DFT results

## Ir<sub>2</sub>In<sub>3</sub>, film, in (0001) orientation,, thickness t ≈ 11 Å
optB88-vdW results
density of states within about 0.2 eV of the Fermi energy: 0.547 states/eV per atom

## CaRhTeO<sub>6</sub> (space group P312)
r²SCAN results
m<sub>e</sub>* in the ab plane: 6.6 m_0
electron m* (∥ c): 30 m_0

## SrHfZr<sub>2</sub>N<sub>4</sub> (space group R3m), Pb<sub>Zr</sub> (site 2 of 2), on 1 of 8 sublattice sites
r²SCAN+SOC results
remark: doubtful
density of states within about 0.4 eV of the Fermi energy: 0.227 states/eV per atom

## CaSc<sub>2</sub>GaZrN<sub>5</sub> (space group P3m1)
HSE06 results
calculated E<sub>gap</sub>: 1.85 eV

## YCo<sub>2</sub>P<sub>2</sub> (space group I4/mmm), -0.8% equibiaxial strain in (100)
PBEsol results
net magnetization: 0.23 μ_B/atom

## Co<sub>2</sub>In<sub>2</sub>Ga (space group Immm)
r²SCAN with spin–orbit coupling results
μ₀M_spin: 0.33 T

## CoSc<sub>2</sub>O<sub>4</sub> (space group Fd-3m)
r²SCAN+U results
Pugh's ductility index (B/G): 2.19
compressional wave velocity: 7.92 km/s
shear-wave speed c<sub>s</sub>: 4.22 km/s
mean sound speed: 4.71 km/s
Debye temperature θ<sub>D</sub>: 614 K
theoretical minimum κ<sub>L</sub>: 1.7 W/(m·K)

## NiP2O7 (space group P-1)
r²SCAN+U results
effective mass of holes at an angle of 2° to [011]: 4.3 m_0
m* of holes at 3° from the normal to (100): 9.7 m_0
effective mass of holes at an angle of 7° to [01−1]: 30 m_0

## Mg<sub>2</sub>Pt<sub>5</sub>Sn (space group Pbam)
r²SCAN results
mean Bader effective charge Q<sub>B</sub> of Mg: 1.65 e
mean Bader effective charge Q<sub>B</sub> of Pt: -0.83 e
mean Bader effective charge Q<sub>B</sub> of Sn: 0.86 e

## dibarium trisilicate (space group P2<sub>1</sub>/c)
r²SCAN shifted to the HSE06 gap results
direct absorption edge (α = 1 μm⁻¹): 6.93 eV
calculated absorption onset relative to the band gap: 0.63 eV
direct absorption edge (α = 10 μm⁻¹): 7.81 eV
direct optical absorption coefficient α at λ = 589 nm: 0.00 per μm
limiting efficiency of a 0.5-micrometre-thick solar cell based on the direct absorption spectrum: 0.0 %

## Hg<sub>4</sub>CdS<sub>5</sub> (space group P3m1)
HSE06 with spin–orbit coupling results
hole density-of-states effective mass: 1.1 m_0
effective density of states for holes at room temperature: 2.8e+19 cm⁻³

## Rb<sub>6</sub>BaI<sub>8</sub> (space group Fm-3m)
r²SCAN+rVV10 results
energy above the hull (EAH): 27 meV/atom
cohesive energy: 3.02 eV atom⁻¹
density: 3.56 g cm⁻³
ΔE<sub>f</sub> with SOC: -1.750 eV atom⁻¹

## cubic vanadium nitride (100)/tetragonal PZT 50/50 (110) [perovskite (100)]
r²SCAN+rVV10 results
closest atomic contact across the interface: 2.03 Å
dipole potential step across the interface: 0.86 eV

## scheelite-type barium tungsten oxide
G0W0+BSE results
electron–hole binding energy of the lowest direct excitonic state: 2.055 eV
lowest bright exciton energy: 5.835 eV
n<sub>BSE</sub>(589 nm): 1.845
lab value: refractive index 1.84 (tetragonal, at 1064 nm)

## C<sub>8</sub>H<sub>10</sub>MnN<sub>12</sub> (space group P-1)
r²SCAN+rVV10 results
C<sub>11</sub>: 38.3 GPa
C<sub>12</sub>: 7.1 GPa
C<sub>13</sub>: 6.4 GPa
C<sub>22</sub>: 19.4 GPa
C<sub>23</sub>: 16.2 GPa
C<sub>33</sub>: 57.9 GPa

## CdCu<sub>5</sub>As<sub>2</sub>S<sub>6</sub>Se<sub>2</sub> (space group P1), mid pair
HISS results
remark: doubtful: it includes the strain energy of another functional's geometry
pair association energy (negative favors association): -0.288 eV

## amorphous Si<sub>0.58</sub>B<sub>0.42</sub>O<sub>1.79</sub>
r²SCAN with HSE06's shift results
remark: a learned potential made the glass
calculated optical gap E<sub>opt</sub> from Tauc extrapolation: 8.329 eV
optical constant n at 633 nm: 1.476

## luzonite-type In<sub>3</sub>GaAs<sub>4</sub> (space group P-43m), Co<sub>Ga</sub>, growth conditions giving the lowest defect formation energy
r²SCAN+rVV10 with HSE06 band edges results
remark: further charges may be stable
defect formation energy at mid-gap: 1.31 eV

## H<sub>2</sub>MgHgO<sub>2</sub>F<sub>2</sub> (space group Pm)
r²SCAN results
density: 5.885 g cm⁻³
mean distance to the closest neighbouring atom: 1.459 Å
a-axis length: 4.821 Å
unit cell dimension b: 3.215 Å
c-axis lattice parameter: 5.405 Å
conventional-cell β: 90.66 °

## TlPu<sub>3</sub>F<sub>10</sub> (space group C2/m)
r²SCAN results
energy above the hull (EAH): 58 meV/atom
cohesive energy: 5.28 eV atom⁻¹
density: 8.38 g cm⁻³
ΔE<sub>f</sub> with SOC: -3.768 eV atom⁻¹

## Na<sub>4</sub>CuBr<sub>5</sub> (space group R3m)
r²SCAN results
cell volume per atom: 31.4 Å3/atom

## Li<sub>3</sub>AuS<sub>2</sub> (space group Ibam), conduction electrons
HSE06 with spin–orbit coupling results
thermopower at room temperature for a doping level of 1e+18 cm⁻³: -435 μV K⁻¹
thermopower at room temperature for a doping level of 1e+19 cm⁻³: -243 μV K⁻¹
thermopower at room temperature for a doping level of 1e+20 cm⁻³: -87 μV K⁻¹
thermopower at room temperature for a doping level of 1e+21 cm⁻³: -15 μV K⁻¹

## Y<sub>2</sub>CoCrO<sub>6</sub> (space group P2<sub>1</sub>/c)
r²SCAN+U results
G: 104 GPa
modulus of elasticity: 267 GPa
Poisson's ratio (μ): 0.28
density: 6.00 g cm⁻³
bulk modulus −V(∂P/∂V): 203 GPa
universal anisotropy: 0.17

## Hf<sub>2</sub>Fe<sub>3</sub>Co (space group R-3m)
r²SCAN results
bulk elastic modulus: 162 GPa